BEEF-vdW gives NO5V (P4/nmm) a unit cell volume of 160.5 Å³, a number of atoms in the cell of 14 and a volume per atom of 11.47 Å³.
HSE06 predicts that Ag3Al2BO12Si3 (P2_1) has a conventional cell volume (Z = 2) of 520.4 Å³ and a volume per atom of 12.39 Å³.
vdW-DF-C09 predicts that CaO6SrWZn (Pc) has a cell volume of 241.1 Å³, a number of atoms in the cell of 20 and a volume per atom of 12.06 Å³.
r2SCAN gives Cu4SnZn (F-43m) a unit cell volume of 330.0 Å³, a number of formula units Z of 4 and a volume per atom of 13.75 Å³.
N12 predicts that PtZr3 (Cmcm) has a cell volume (16 atoms) of 332.3 Å³.
rVV10 predicts that S4TiZr (Cm) has a volume of the unit cell of 260.4 Å³ and a number of formula units Z of 2.
r²SCAN+D3(BJ)-ATM gives P2Sn2TiZr (P4mm) a unit cell volume of 118.2 Å³ and a number of atoms in the cell of 6.
r²SCAN+rVV10 gives C10H5Cl4NS2 (P2_1) a unit cell volume of 631.4 Å³ and a number of formula units Z of 2.
PET-OMAD-S (machine-learned potential) gives AlGaIn2N6Sc2 (Cm) a volume of the unit cell (24 atoms) of 320.5 Å³.
r²SCAN+rVV10 predicts that PdCrSe3 (P2/m) has a unit cell volume of 205.3 Å³ and a number of formula units Z of 2.
PBEsol predicts that Co6NiPd (Pmm2) has a unit cell volume (Z = 1) of 87.71 Å³ and a volume per atom of 10.96 Å³.
PBEsol gives ordered Mg0.5Zn0.5S (P-4m2) a cell volume V of 83.36 Å³ and a number of atoms in the cell of 4.
PBEsol predicts that CsF4H2K (I422) has a conventional cell volume (16 atoms) of 256.7 Å³.
r2SCAN gives LaAl4Sb5 (P3m1) a conventional cell volume of 1838 Å³ and a number of atoms in the cell of 60.
r²SCAN+U gives Ba3NpO9Sc2 (P-3m1) a unit-cell volume of 222.4 Å³, a number of formula units Z of 1 and a volume per atom of 14.83 Å³.
MACE-MPA-0 (machine-learned potential) predicts that EuMnCoP2 (I-4m2) has a unit cell volume (Z = 2) of 150.7 Å³.
r2SCAN predicts that Ba2Br2MgS2 (I4/mmm) has a cell volume of 411.0 Å³, a number of atoms in the cell of 14 and a volume per atom of 29.35 Å³.
HSE06+D3 predicts that Al2Ba2Se5 (P-3m1) has a volume of the conventional unit cell (9 atoms) of 270.8 Å³.
r2SCAN predicts that LiNaNb2O6 (C2/c) has a unit cell volume of 525.1 Å³ and a number of atoms in the cell of 40.
r²SCAN+D4 predicts that LaZnSi (P63/mmc) has a volume of the unit cell (Z = 2) of 133.8 Å³.
r2SCAN gives rock-salt OSr (Fm-3m) a cell volume V (Z = 4) of 138.1 Å³.
PET-OMAD-S (machine-learned potential) gives YCu3As2 (P-3m1) a cell volume (Z = 1) of 94.32 Å³ and a volume per atom of 15.72 Å³.
LDA gives CsBaP (F-43m) a conventional cell volume (Z = 4) of 454.9 Å³.
HSE06 gives Al3C4GaMg2 (P-3m1) a volume of the conventional unit cell (20 atoms) of 229.2 Å³ and a volume per atom of 11.46 Å³.
r2SCAN gives Li4S5Sb2 (C2/m) a volume of the unit cell (22 atoms) of 463.5 Å³.
PET-MAD-S 1.6 (machine-learned potential) predicts that Ge3SeSn2Te4 (Cm) has a cell volume V of 594.8 Å³, a number of formula units Z of 2 and a volume per atom of 29.74 Å³.
SevenNet-l3i5 (machine-learned potential) predicts that BaClSe (C2/m) has a unit cell volume (Z = 4) of 397.4 Å³.
SevenNet-l3i5 (machine-learned potential) predicts that As2LuNaO6 (R3) has a conventional cell volume (hexagonal axes) of 414.9 Å³ and a number of formula units Z of 3.
HSE06 gives Y2Ga (I4/mmm) a volume of the conventional unit cell (6 atoms) of 160.2 Å³.
LDA predicts that Pb3SO6 (P21/m) has a volume of the unit cell of 308.1 Å³ and a number of formula units Z of 2.
r2SCAN predicts that La2Co2Al (C2/c) has a unit cell volume (Z = 4) of 417.0 Å³.
HSE06+D3(BJ) gives HfS6Sn2 (P-31m) a unit cell volume of 197.2 Å³ and a number of formula units Z of 1.